Crystal  Symmetry  Theory  Result
CaFeCoC2  No. 119  LDA  unit cell volume (10 atoms) 109.6 Å³
C14H14BrNO5  No. 4  r²SCAN+rVV10  unit cell volume 686.0 Å³; number of atoms in the cell 70
Ta2Au3  No. 129  r2SCAN  unit-cell volume 173.9 Å³; number of atoms in the cell 10
B2 ScRu  No. 221  MACE-MPA-0 (machine-learned potential)  volume of the unit cell (2 atoms) 33.29 Å³
Ge3Si11  No. 119  r2SCAN  unit cell volume 578.0 Å³; number of formula units Z 2
Mg4In2N  I41/amd  r2SCAN  unit cell volume (Z = 4) 508.2 Å³
rock-salt PbSe  Fm-3m  r2SCAN  volume of the unit cell (8 atoms) 235.9 Å³
GaIn2AlN4  No. 139  r2SCAN  cell volume V 175.9 Å³; number of atoms in the cell 16
YScO3  R-3c  PBEsol  unit cell volume (hexagonal axes, Z = 6) 367.6 Å³
In4(P2S6)3  No. 14  PBE0  unit cell volume (Z = 2) 1425 Å³
LaCuAu2  No. 63  HSE06  unit cell volume 348.2 Å³; number of atoms in the cell 16; volume per atom 21.77 Å³
YAgSn2  P4/mmm  r2SCAN  unit cell volume (4 atoms) 93.92 Å³
Mg3Ni2Ga9  No. 71  r²SCAN+rVV10  cell volume 445.5 Å³; number of atoms in the cell 28
AgAlSSe  No. 9  PBEsol  unit-cell volume (Z = 4) 357.2 Å³; volume per atom 22.33 Å³
WMnFeZn  No. 216  WC  volume of the unit cell 196.8 Å³; number of formula units Z 4
MoGaB  No. 164  r2SCAN  cell volume (6 atoms) 75.12 Å³
CsNa2AsSe4  No. 121  r2SCAN  volume of the unit cell (16 atoms) 516.6 Å³
LiMnIrO6  P312  PET-OMat-S (machine-learned potential)  cell volume V (9 atoms) 100.8 Å³; volume per atom 11.20 Å³
ThTi2O6  C2/c  r2SCAN  unit cell volume (Z = 4) 438.1 Å³; volume per atom 12.17 Å³
Th2CuAgAs2O2  No. 115  OFR2  unit cell volume (Z = 1) 136.7 Å³
Cd3Y3AgCuZn  No. 174  r2SCAN  cell volume V (9 atoms) 196.9 Å³
Zr3TaN2  No. 166  r2SCAN  volume of the unit cell (hexagonal axes) 273.6 Å³; number of formula units Z 3; volume per atom 15.20 Å³
Rb4Tb3BiS8  No. 166  r²SCAN+rVV10  unit cell volume (hexagonal axes) 1318 Å³; number of formula units Z 3
CuAl3  No. 12  PBEsol  cell volume V 118.6 Å³; number of formula units Z 2